GGA-PBEsol predicts that tetragonal dicobalt arsenide [No. 129] has a cell volume V of 71.06 Å³ and a number of formula units Z of 2.
LDA predicts that monoclinic Ge2 H6 K1 Na1 [No. 6] has a cell volume V of 133.9 Å³ and a number of formula units Z of 1.
WC predicts that hexagonal Ag1 K1 Te1 [No. 194] has a cell volume V (Z = 2) of 184.3 Å³ and a volume per atom of 30.72 Å³.
r2SCAN+rVV10 gives monoclinic H2 O4 Rh1 Tl1 [No. 15] a cell volume V of 340.5 Å³ and a number of formula units Z of 4.
SevenNet-0 (machine-learned potential) predicts that Ti2Pt3Zn2 [R-3m] has a cell volume V (hexagonal axes, 21 atoms) of 346.3 Å³.
WC predicts that KLaO2 [R-3m] has a cell volume V (hexagonal axes) of 217.8 Å³ and a number of formula units Z of 3.
r²SCAN predicts that tetragonal Co1 Ga5 Yb1 [No. 123] has a cell volume V of 115.8 Å³, a number of formula units Z of 1 and a volume per atom of 16.54 Å³.
GGA-PBE gives rhombohedral Gd3 O6 Sc1 [No. 148] a cell volume V (hexagonal axes) of 894.6 Å³ and a number of formula units Z of 6.
r²SCAN predicts that orthorhombic Al1 C2 Ge1 V4 [No. 51] has a cell volume V (16 atoms) of 187.7 Å³.
PBEsol+U predicts that trigonal Hg1 Pb1 S2 [No. 156] has a cell volume V (4 atoms) of 118.4 Å³.
r²SCAN predicts that Hf3TiSb2As2 [P3m1] has a cell volume V (8 atoms) of 168.3 Å³ and a volume per atom of 21.04 Å³.
r2SCAN+rVV10 predicts that orthorhombic Cu2 In1 S3 [No. 43] has a cell volume V of 1876 Å³, a number of atoms in the cell of 96 and a volume per atom of 19.54 Å³.
PET-OMat-S (machine-learned potential) gives NaLi2BiI6 [R3] a cell volume V (hexagonal axes) of 1103 Å³ and a number of atoms in the cell of 30.
r2SCAN+rVV10 predicts that trigonal S5 Ta1 Y2 [No. 147] has a cell volume V of 1495 Å³, a number of formula units Z of 8 and a volume per atom of 23.36 Å³.
GGA-PBEsol predicts that wurtzite BAs [P63mc] has a cell volume V (Z = 2) of 54.34 Å³.
GGA-PBEsol gives tetragonal As4 Be1 Pb2 Zn1 [No. 121] a cell volume V (Z = 2) of 395.4 Å³ and a volume per atom of 24.71 Å³.
r2SCAN+D3(BJ) predicts that InAl5SbAs5 [P3m1] has a cell volume V (Z = 1) of 293.4 Å³.
r²SCAN predicts that trigonal Mg1 Sc2 Zr2 [No. 164] has a cell volume V (5 atoms) of 120.2 Å³.
r²SCAN gives orthorhombic B1 F8 Sb1 [No. 63] a cell volume V of 559.2 Å³ and a number of formula units Z of 4.
GGA-PBEsol predicts that rhombohedral Co3 Nb2 Sn2 [No. 160] has a cell volume V (hexagonal axes) of 323.3 Å³ and a number of formula units Z of 3.
PET-OMat-S (machine-learned potential) predicts that AgGaSnSe4 [I-4] has a cell volume V (14 atoms) of 398.7 Å³.
N12 predicts that orthorhombic sodium thioarsenate [No. 31] has a cell volume V of 426.0 Å³ and a number of atoms in the cell of 16.
r²SCAN predicts that chalcopyrite lithium thioindate has a cell volume V (16 atoms) of 365.0 Å³.
r2SCAN+U predicts that trigonal Cl6 Mn1 Zr2 [No. 164] has a cell volume V (9 atoms) of 217.3 Å³.
GGA-PBEsol predicts that rhombohedral La3 Mn2 O14 Sb3 [No. 166] has a cell volume V (hexagonal axes) of 873.0 Å³ and a number of atoms in the cell of 66.
LDA gives tetragonal tungsten trioxide [No. 129] a cell volume V of 109.1 Å³ and a number of atoms in the cell of 8.
r2SCAN+rVV10 gives hexagonal C1 Lu2 Pb1 [No. 194] a cell volume V of 165.8 Å³, a number of formula units Z of 2 and a volume per atom of 20.72 Å³.
AM05 predicts that Pb3SeTe2 [P-3m1] has a cell volume V of 194.1 Å³ and a number of formula units Z of 1.
HSEsol predicts that GaGeSe [R-3m] has a cell volume V (hexagonal axes, Z = 6) of 434.5 Å³.
LDA predicts that trigonal Cd1 S3 Se1 Zn3 [No. 156] has a cell volume V (8 atoms) of 163.2 Å³ and a volume per atom of 20.40 Å³.
GGA-PBEsol predicts that rhombohedral C2 Mo1 Si1 [No. 160] has a cell volume V (hexagonal axes, 12 atoms) of 137.8 Å³ and a volume per atom of 11.48 Å³.
r2SCAN+rVV10 gives cubic Ca1 K1 Sb1 [No. 216] a cell volume V of 462.0 Å³, a number of atoms in the cell of 12 and a volume per atom of 38.50 Å³.